At the r²SCAN level, SrCu₂O₃ in Cmmm, #65 (at 600 K) shows a grain-interior phonon thermal conductivity parallel to a at 100 nm grain size of 4.9 W m⁻¹ K⁻¹, a lattice contribution to the thermal conductivity along b within one grain of size 100 nm of 3.2 W m⁻¹ K⁻¹ and a κL along c in a single 100 nm grain of 1.7 W m⁻¹ K⁻¹.
According to r²SCAN+U, MgVF₄ in Cmmm, #65 (at 300 K) has a grain-interior phonon thermal conductivity parallel to a at 100 nm grain size of 11 W m⁻¹ K⁻¹, a lattice contribution to the thermal conductivity along b within one grain of size 100 nm of 10 W m⁻¹ K⁻¹ and a κL along c in a single 100 nm grain of 17 W m⁻¹ K⁻¹.
At the r²SCAN level, CaMg₂Ga₂N₄ in Cm, #8 (at 300 K) shows a grain-interior phonon thermal conductivity parallel to a at 100 nm grain size of 4.2 W m⁻¹ K⁻¹, a lattice contribution to the thermal conductivity along b within one grain of size 100 nm of 9.8 W m⁻¹ K⁻¹ and a κL along c in a single 100 nm grain of 4.8 W m⁻¹ K⁻¹.
At the r²SCAN+rVV10 level, CdS (cadmium sulfide) in R3m, #160 (at 300 K) shows a grain-interior phonon thermal conductivity parallel to a at 100 nm grain size of 5.0 W m⁻¹ K⁻¹, a lattice contribution to the thermal conductivity along b within one grain of size 100 nm of 5.0 W m⁻¹ K⁻¹ and a κL along c in a single 100 nm grain of 4.5 W m⁻¹ K⁻¹.
According to r²SCAN, Y₃GaS₆ in Cmc2₁, #36 (at 300 K) has a grain-interior phonon thermal conductivity parallel to a at 100 nm grain size of 2.3 W m⁻¹ K⁻¹, a lattice contribution to the thermal conductivity along b within one grain of size 100 nm of 1.8 W m⁻¹ K⁻¹ and a κL along c in a single 100 nm grain of 2.4 W m⁻¹ K⁻¹.
At the r²SCAN+rVV10 level, CuAlCl4 in Pna21 (at 300 K) shows a grain-interior phonon thermal conductivity parallel to a at 100 nm grain size of 0.42 W m⁻¹ K⁻¹, a lattice contribution to the thermal conductivity along b within one grain of size 100 nm of 0.40 W m⁻¹ K⁻¹ and a κL along c in a single 100 nm grain of 0.55 W m⁻¹ K⁻¹.
According to r²SCAN, BiGaCrO₆ in P4₂nm, #102 (at 600 K) has a grain-interior phonon thermal conductivity parallel to a at 100 nm grain size of 3.3 W m⁻¹ K⁻¹, a lattice contribution to the thermal conductivity along b within one grain of size 100 nm of 3.3 W m⁻¹ K⁻¹ and a κL along c in a single 100 nm grain of 2.9 W m⁻¹ K⁻¹.
According to r²SCAN+U, Mo(PO₄)F in C2/m, #12 (at 600 K) has a grain-interior phonon thermal conductivity parallel to a at 100 nm grain size of 1.9 W m⁻¹ K⁻¹, a lattice contribution to the thermal conductivity along b within one grain of size 100 nm of 3.2 W m⁻¹ K⁻¹ and a κL along c in a single 100 nm grain of 1.8 W m⁻¹ K⁻¹.
At the r²SCAN+rVV10 level, K2CoS2 in Ibam (at 300 K) shows a grain-interior phonon thermal conductivity parallel to a at 100 nm grain size of 1.4 W m⁻¹ K⁻¹, a lattice contribution to the thermal conductivity along b within one grain of size 100 nm of 1.0 W m⁻¹ K⁻¹ and a κL along c in a single 100 nm grain of 2.3 W m⁻¹ K⁻¹.